compound, symmetry, method, result
Ag2Si3O7, Cmc21, r2SCAN meta-GGA, volume of the unit cell 687.8 Å³; number of atoms in the cell 48
YRhCuZn, F-43m, r2SCAN meta-GGA, unit-cell volume (Z = 4) 266.2 Å³; volume per atom 16.63 Å³
monoclinic ordered Hf0.5Zr0.5Ta2MoC3, "Pm, monoclinic", r2SCAN meta-GGA, volume of the conventional unit cell (14 atoms) 174.1 Å³
CsCuO, Cmcm, r2SCAN+rVV10, unit cell volume 297.1 Å³; number of atoms in the cell 12
monoclinic ordered LaTe0.5Se0.25S0.25, "P2/m, monoclinic", r2SCAN meta-GGA, unit cell volume 244.3 Å³; number of atoms in the cell 8
monoclinic AuPt7RhOs, "Pm, monoclinic", r2SCAN meta-GGA, unit cell volume 152.5 Å³; number of atoms in the cell 10; volume per atom 15.25 Å³
monoclinic HgCd5S3Te2Se, "Pm, monoclinic", PET-OMAD-S+D3(BJ) (machine-learned potential), cell volume V (12 atoms) 327.6 Å³; volume per atom 27.30 Å³
B2 RuHf, "Pm-3m, cubic", r2SCAN meta-GGA, unit-cell volume (2 atoms) 33.74 Å³
rocksalt TiN, "Fm-3m, cubic", SCAN, unit cell volume 75.90 Å³; number of formula units Z 4
rhombohedral TbPrTe2, "R-3m, rhombohedral", r2SCAN+rVV10, unit-cell volume (hexagonal axes) 367.9 Å³; number of atoms in the cell 12
monoclinic AlGaMgSe2S2, "C2, monoclinic", HSE06 hybrid DFT, volume of the conventional unit cell (Z = 2) 332.3 Å³
hexagonal ordered Mg0.75Zn0.25O, "P-6m2, hexagonal", AM05, conventional cell volume 90.84 Å³; number of atoms in the cell 8